First-principles data

[r²SCAN+U] murdochite-type Ni6MnO8 (Fm-3m): mean free path at which the normalized cumulative κph reaches 0.5 at 300 K in r²SCAN+U BTE calculations = 121.8 nm, Γ_4ph/Γ_total of heat-carrying phonons at 300 K (r2SCAN+U, BTE) = 5.0 %, r2SCAN+U isotope effect P = κ_pure/κ_nat − 1 on the lattice thermal conductivity at 300 K = 1.8 %